Calculated properties

WC gives TeMoO6 (P4mm) a volume of the unit cell of 115.1 Å³ and a number of atoms in the cell of 8. BEEF-vdW gives rhodium monoboride (I4$_{1}$md, no. 109) a volume of the unit cell of 83.84 Å³, a number of atoms in the cell of 8 and a volume per atom of 10.48 Å³. PET-OMat-S (machine-learned potential) gives Ba2LiMgAu4Zn4 (C2/m) a unit cell volume of 552.3 Å³ and a number of atoms in the cell of 24. PBEsol gives lead diselenide (P4$_{2}$/mnm, no. 136) a unit cell volume of 182.4 Å³ and a number of formula units Z of 2. PET-OMAD-S (machine-learned potential) predicts that YGe3 (Cmcm) has a volume of the unit cell (Z = 4) of 319.9 Å³. CHGNet 0.3.0 (machine-learned potential) gives VCr$_{2}$GaO$_{6}$ (R3, no. 146) (remark: not the ground state) a unit-cell volume (hexagonal axes, Z = 3) of 310.9 Å³. MS1 predicts that HgPbS2 (P-4m2) has a conventional cell volume of 123.5 Å³, a number of formula units Z of 1 and a volume per atom of 30.87 Å³. r2SCAN predicts that Ca2Sc2O5 (P-3m1) has a unit cell volume of 110.4 Å³ and a number of atoms in the cell of 9. PET-OMat-S (machine-learned potential) predicts that FeGa$_{2}$Se$_{4}$ (P$\bar{4}$2m, no. 111) (remark: not the ground state) has a unit cell volume of 173.2 Å³ and a number of atoms in the cell of 7. PBEsol predicts that Sr$_{2}$ZnReO$_{6}$ (Fm$\bar{3}$m, no. 225) has a volume of the unit cell (40 atoms) of 495.1 Å³. r²SCAN+rVV10 predicts that Be$_{4}$OF$_{6}$ (P6mm, no. 183) has a unit-cell volume of 231.7 Å³ and a number of formula units Z of 2. PBEsol predicts that indium (I4$_{1}$/amd, no. 141) has a unit-cell volume of 106.2 Å³ and a number of atoms in the cell of 4. r2SCAN predicts that Re$_{2}$N (P6$_{3}$/mmc, no. 194) has a volume of the unit cell of 68.46 Å³ and a number of formula units Z of 2. LDA predicts that TiMoCN (R3m, no. 160) has a unit cell volume (hexagonal axes) of 115.7 Å³ and a number of formula units Z of 3. r2SCAN predicts that Y$_{4}$GaTe$_{3}$ (P4$_{1}$22, no. 91) has a cell volume V (32 atoms) of 924.8 Å³ and a volume per atom of 28.90 Å³. r2SCAN gives MgAl$_{2}$Se$_{4}$ (Ama2, no. 40) a volume of the conventional unit cell of 714.2 Å³ and a number of formula units Z of 4.